Computed values

According to r2SCAN+rVV10, Cs$_2$UNpS$_4$ (cesium uranium neptunium sulfide) (space group P2/m) has a ρ × λ (worst axis) of 895 ×10⁻¹⁶ Ω m².

At the r2SCAN meta-GGA level, the Sc-Fe-Sn compound Sc$_8$FeSn$_2$ (space group Immm) shows a volume dependence of the magnetic moment, ∂ln m/∂ln V of 1.88 and a B of 68.1 GPa.

At the r2SCAN meta-GGA level, Gd-155 Mossbauer data on Sr$_2$GdOsO$_6$ (strontium gadolinium osmium oxide) (space group P2$_1$/c) shows a Gd Mössbauer isomer shift with respect to a source in SmPd$_3$ of 0.46 mm/s.

At the r2SCAN+rVV10 with HSE06 band edges level, Mg vacancy in Mg2CdSeS2 (space group Cmc21) (in the growth that favours it most) (remark: further charges may be stable) shows a formation energy (E$_F$ = E$_g$/2) of 1.91 eV.

At the HSE06 hybrid DFT level, CuSi2N3 (space group Cmc21) shows a calculated band gap of 3.44 eV.

According to r2SCAN+rVV10 and r2SCAN, C$_2$H$_9$Ag$_2$N$_2$S$_3$Sb (space group Pc) has a Fröhlich polaron constant α of conduction electrons of 2.20, a binding energy of the electron polaron of 69 meV, an electron-polaron mass m$_{pol}$ of 2.0 mₑ and an effective longitudinal optical phonon frequency of 30 meV.

According to r2SCAN meta-GGA, BaRhGe$_3$ (barium rhodium germanide) (space group I4mm) has a DOS near E$_F$ (about ±0.2 eV) of 0.375 states/eV per atom.

At the DFT (PBEsol) level, a (010)-oriented surface of RuInO$_4$ (ruthenium indium oxide) (space group P2/c) (11.4-Å-thick slab) (remark: not the ground state; doubtful) shows a work function of 5.39 eV.